- inverse spinel NiFe2O4 [Imma]: spin-polarised G0W0 from HSE06 (with PBEsol+U's spin-orbit coupling added) conduction band edge spin splitting (HSE06+G0W0 with SOC) 0.69 eV, HSE06+G0W0 band gap with spin-orbit coupling 3.33 eV, offset of the lowest unoccupied d level above the conduction band edge from HSE06-based G₀W₀ including spin-orbit coupling 0.00 eV